Calculated properties

1. tetragonal Rh4NiIrAl6 (I4/mmm, No. 139): PET-OMat-S (machine-learned potential) cell volume 320.8 Å³, number of atoms in the cell 24
2. rhombohedral SnTe: DFT-r2SCAN conventional cell volume (hexagonal axes, Z = 3) 197.1 Å³
3. Cd3Hg3Se2Te2S2 (Cm): DFT-PBEsol conventional cell volume 697.8 Å³, number of formula units Z 2
4. orthorhombic HgI2 (Pnma, No. 62): r2SCAN+D4 volume of the conventional unit cell 490.4 Å³, number of atoms in the cell 12
5. orthorhombic Ta7Cr (Pmmm, No. 47): DFT-PBEsol unit cell volume 135.2 Å³, number of formula units Z 1, volume per atom 16.90 Å³
6. orthorhombic PbSn2ZnTe4 (Pmm2, No. 25): DFT-PBEsol unit cell volume (Z = 1) 239.4 Å³, volume per atom 29.93 Å³
7. Zr2Ta2CuC3 (P63/mmc): DFT-r2SCAN conventional cell volume (Z = 2) 214.9 Å³
8. triclinic Zn3CdAs4O14 (P1, No. 1): DFT-r2SCAN unit cell volume 270.8 Å³, number of atoms in the cell 22, volume per atom 12.31 Å³
9. cubic CeAu6Sb (Fm-3m, No. 225): DFT-r2SCAN cell volume (32 atoms) 660.8 Å³
10. Mn3Co3AsSbP (P-6): MACE-MPA-0 (machine-learned potential) unit-cell volume 119.7 Å³, number of atoms in the cell 9
11. orthorhombic La3Nb2Ge2 (Cmcm, No. 63): DFT-r2SCAN conventional cell volume 2969 Å³, number of formula units Z 16
12. orthorhombic PbGaAlTe4 (I222, No. 23): MACE-MPA-0 (machine-learned potential) cell volume V 462.3 Å³, number of formula units Z 2
13. monoclinic Y2Se3Br (C2/m, No. 12): rev-vdW-DF2 unit-cell volume 678.2 Å³, number of formula units Z 4
14. CdHg2SSe2 (Cmc21): DFT-r2SCAN cell volume (Z = 4) 677.8 Å³
15. tetragonal Ta8AlGaGe2 (P422, No. 89): DFT-PBEsol unit-cell volume (12 atoms) 198.5 Å³
16. trigonal Cd3HfRh8 (P3m1, No. 156): DFT-r2SCAN volume of the conventional unit cell (12 atoms) 192.7 Å³, volume per atom 16.06 Å³